First-principles data

## Pt electrode with a contact layer of Ru on −2%-strained, BO₂-terminated BaZrO₃ surface-modified with Ti
PBEsol slabs in finite fields results
EOT of the interfacial dead layer: 0.535 Å of SiO₂
equivalent oxide thickness (EOT) of the capacitor: 1.50 Å